Computed values

crystal	symmetry	theory	remark	result
C₆H₈O₂	C2/c	rVV10	doubtful: two programs disagree under rVV10	unit cell volume (Z = 8) 1126 Å³
fcc Li	-	PET-OMat-S (machine-learned potential)	-	unit cell volume (4 atoms) 80.34 Å³
In₆GaN₇	R3	r2SCAN	-	unit cell volume (hexagonal axes, 42 atoms) 628.9 Å³
wurtzite GaAs	P63mc	PBEsol+D3(BJ)	-	unit cell volume (4 atoms) 90.23 Å³
CaSc₂O₄	Cmcm	SevenNet-0 (machine-learned potential)	-	unit cell volume (28 atoms) 339.9 Å³; volume per atom 12.14 Å³
BaGa₂SiSe₆	P1	r²SCAN+rVV10	-	unit cell volume 261.8 Å³; number of atoms in the cell 10
MgSiO₃	C2/m	rigid-ion Morse (force field)	-	unit cell volume 189.9 Å³; number of formula units Z 4; volume per atom 9.497 Å³
MgCuAs	P6₃mc	r²SCAN+rVV10	-	unit cell volume 96.93 Å³; number of formula units Z 2
CoNiGeSi	P2₁/m	PBE	-	unit cell volume (8 atoms) 102.7 Å³; volume per atom 12.84 Å³
KLiWCl6	F-43m	SevenNet-l3i5 (machine-learned potential)	-	unit cell volume 946.1 Å³; number of atoms in the cell 36
BaSrSb₂As	Fmmm	PBE	-	unit cell volume 1334 Å³; number of atoms in the cell 40
SrCaSn₂O₆	Pmc2₁	r2SCAN	-	unit cell volume (20 atoms) 256.8 Å³